Calculated properties

BaYB₂O₆ (space group R3̄, no. 148); DFT (r2SCAN); formation energy from the elements: -2.9 eV/atom